| formula | symmetry | theory | result |
|---|---|---|---|
| YScZr | #156 | r²SCAN | conventional cell volume 79.92 Å³; number of formula units Z 1 |
| MgZnGeSi2O8 | Cm | SevenNet-l3i5 (machine-learned potential) | unit-cell volume 288.4 Å³; number of formula units Z 2; volume per atom 11.09 Å³ |
| MgSn4Se5 | #87 | r2SCAN+rVV10 | cell volume 520.0 Å³; number of formula units Z 2 |
| CsRbAu | R3m | r2SCAN+rVV10 | unit cell volume (hexagonal axes, 9 atoms) 539.6 Å³ |
| BeZnS2 | Cm | PET-MAD-S 1.6+D3(BJ) (machine-learned potential) | conventional cell volume (Z = 4) 265.4 Å³ |
| sodium sulfhydrate | #160 | HSE | conventional cell volume (hexagonal axes, 9 atoms) 155.6 Å³; volume per atom 17.29 Å³ |
| Sr3Ca | #194 | r²SCAN | cell volume V (8 atoms) 426.4 Å³ |
| Ta3Te | #223 | SevenNet-l3i5 (machine-learned potential) | unit cell volume (8 atoms) 147.0 Å³ |
| Ir4Sb4Se3S | #146 | PET-OMAD-S (machine-learned potential) | unit cell volume (hexagonal axes) 696.5 Å³; number of formula units Z 3; volume per atom 19.35 Å³ |
| Cd3Sn3S4Se2 | P3m1 | r²SCAN | unit cell volume (12 atoms) 278.6 Å³ |
| Li2AuSn2 | #141 | r²SCAN | cell volume V 415.6 Å³; number of formula units Z 4 |
| cadmium gallium oxide | #160 | MACE-MPA-0 (machine-learned potential) | volume of the conventional unit cell (hexagonal axes) 524.9 Å³; number of formula units Z 6 |
| MgSiF6 | R-3 | r²SCAN | unit cell volume (hexagonal axes, 24 atoms) 269.3 Å³ |
| V2AlB6 | #191 | r²SCAN | conventional cell volume 72.09 Å³; number of formula units Z 1 |
| wurtzite BeO | P63mc | PBEsol+D3(BJ) | volume of the conventional unit cell 27.25 Å³; number of formula units Z 2; volume per atom 6.812 Å³ |
| Hf2ZrIr6Pt3 | #12 | SCAN+rVV10 | cell volume V 358.2 Å³; number of formula units Z 2 |